Simulation summary

Crystal  Symmetry  Functional  Result
tetragonal LaYMg4Cd2  P4/mmm  r2SCAN+D3(BJ)  volume of the unit cell 187.3 Å³; number of formula units Z 1
orthorhombic VIrO4  Cmmm  mBEEF  volume of the unit cell (12 atoms) 123.6 Å³; volume per atom 10.30 Å³
hexagonal CsLiS  P-6m2  MACE-MPA-0 (machine-learned potential)  volume of the unit cell 84.16 Å³; number of formula units Z 1
tetragonal LaAuSe  P4/nmm  DFT-r2SCAN  volume of the unit cell (Z = 2) 172.3 Å³; volume per atom 28.71 Å³
rhombohedral H2SiO  R-3  r2SCAN+D4  volume of the unit cell (hexagonal axes, 72 atoms) 1032 Å³
trigonal Ir2Ga3  P-3m1  DFT-PBEsol  volume of the unit cell (Z = 1) 78.17 Å³
orthorhombic NaAu3ZrSe2S2  Cmm2  r2SCAN+SOC  volume of the unit cell 454.3 Å³; number of atoms in the cell 18
trigonal Hg6S3Se2Te  P31m  PET-OMat-S (machine-learned potential)  volume of the unit cell 358.3 Å³; number of atoms in the cell 12